monoclinic Na2 O8 Si3 Zn1 (No. 4) by r²SCAN (remark: signs depend on the cell's orientation) → ions' part of the Pockels coefficient (r32) -0.20 pm/V, ions' part of the Pockels coefficient (r12) -0.23 pm/V, ions' part of the Pockels coefficient (r61) -0.19 pm/V, ions' part of the Pockels coefficient (r22) 0.15 pm/V, ions' part of the Pockels coefficient (r52) -0.11 pm/V, ions' part of the Pockels coefficient (r41) -0.10 pm/V
Be2SnGeAs4 (I-4), holes by HSE06 with spin–orbit coupling → highest power factor over relaxation time (300 K) 6.7 ×10¹⁰ W/(m K² s), highest power factor over relaxation time (600 K) 25 ×10¹⁰ W/(m K² s), highest power factor over relaxation time (900 K) 52 ×10¹⁰ W/(m K² s)
BaRhSn (C2/m) by r²SCAN → states at the Fermi level per eV per atom of its element (Ba 5d) 0.22, states at the Fermi level per eV per atom of its element (Rh 4d) 0.47, states at the Fermi level per eV per atom of its element (Sn 5s) 0.015, states at the Fermi level per eV per atom of its element (Sn 5p) 0.48
MgTi4InN2 (P-6m2) by LDA (remark: doubtful: it includes the strain energy of another functional's geometry) → energy of formation -1.37 eV/atom
orthorhombic C$_3$H$_3$IO$_2$ (No. 64), at 2 GPa by PBEsol0 → calculated band gap 3.97 eV
Sr2ZnTe2F2 (P-4m2), +2.4% biaxial strain in the (100) plane by r²SCAN → lowest optical phonon at the zone centre (negative if imaginary) 60.60 cm⁻¹, mean electronic relative permittivity 5.125, long-wavelength refractive index (mean over directions) 2.264
P4/mcc TaTe4(100) on P63mc CdS(11-20) by r2SCAN+rVV10 with HSE06 band edges (remark: this method failed a lab check: a barrier's change between two metals on one substrate) → electron barrier 0.59 eV, hole barrier 1.60 eV
orthorhombic Ba4 Fe1 O8 Ru1 (No. 65) by HSE06 → calculated band gap 2.18 eV